tetragonal Ru8La3P8 (space group #123) by r²SCAN -> energy above hull (E_hull) 34 meV/atom, cohesive energy of the solid 5.71 eV per atom, N(EF) 0.38 per eV per atom, Sommerfeld constant without mass enhancement 17.3 mJ/(mol K²), density 6.99 g cm⁻³